Simulation summary

With r²SCAN, we obtain for Ta3Ru4Cu (Pmmm) a lowest optical-branch frequency at the BZ center (negative for an imaginary mode) of 78.46 1/cm.
With r²SCAN, we obtain for Pb5Au2O8 (I4/mmm) (lattice parameters set to Ba5Au2O8 values) a lowest optical-branch frequency at the BZ center (negative for an imaginary mode) of -69.29 1/cm.
With HSE, we obtain for YRh2GeAs (I4mm) a lowest optical-branch frequency at the BZ center (negative for an imaginary mode) of 120.3 1/cm.
With PET-OMat-S (machine-learned potential), we obtain for Sc2Ag3 (I4/mmm) (at 2.5 GPa) a lowest optical-branch frequency at the BZ center (negative for an imaginary mode) of 90.62 1/cm.
With r²SCAN, we obtain for Mg4ZnCdS6 (C2/m) a lowest optical-branch frequency at the BZ center (negative for an imaginary mode) of 63.49 1/cm, an average high-frequency dielectric constant of 5.741 and a mean long-wavelength refractive index of 2.396.
Calculations on ZrTi2CdIn2 (I4/mmm) with PET-OMat-S (machine-learned potential) yield a lowest optical-branch frequency at the BZ center (negative for an imaginary mode) of 70.01 1/cm.
Calculations on BaCoSiO6 (P312) with GGA-PBEsol (remark: not the ground state) yield a lowest optical-branch frequency at the BZ center (negative for an imaginary mode) of 94.90 1/cm.
With r²SCAN, we obtain for CaAg2In (Fm-3m) (at 3 GPa) a lowest optical-branch frequency at the BZ center (negative for an imaginary mode) of 76.96 1/cm.